Calculated properties

According to r²SCAN, Sn_C–N_C in diamond (carbon) has a transition level ε(+1/0) measured from the VBM of 2.83 eV and an acceptor ionization energy (0/−1) of 3.29 eV. According to HSE, Zn_i in cubic scandium oxide (space group Ia-3) (remark: further charges may be stable) has a transition level ε(+2/0) measured from the VBM of 4.57 eV, a transition level ε(+2/0) measured down from the CBM of 1.15 eV, a transition level ε(0/−2) measured from the VBM of 5.36 eV and a transition level ε(0/−2) measured down from the CBM of 0.35 eV.